Calculated properties

We ran RPBE on the (0001) surface of Ti2CdN (R-3m) and found that its RPBE E_ad(CO) is 0.11 eV.